{"compound": "Cd3Hg5Be2S2Te8", "space_group": "Pm", "method": "DFT-PBEsol", "volume of the conventional unit cell [Å³]": 598.1, "number of formula units Z": 1}